First-principles data

| compound | symmetry | system | theory | remark | result |
|---|---|---|---|---|---|
| MoKTeO$_6$ | P$\bar{3}$1c | - | HSE | - | calculated band gap E$_g$ 1.80 eV |
| NbW2Ge2Si4 | Fmm2 | -2.25% uniaxial strain along [010] | WC | - | mean density of states in a window of roughly ±0.2 eV centred on E$_F$ 0.286 states/eV per atom |
| Fm-3m LaSe(100) on Pm-3m Ca3PN(100) | - | - | r²SCAN+rVV10 | this method failed a lab check: work of separation | work of separation W$_{sep}$ 1.04 J/m² |
| In$_2$Mn$_2$O$_7$ | Fd$\bar{3}$m | - | r²SCAN | - | calculated band gap E$_g$ 1.35 eV |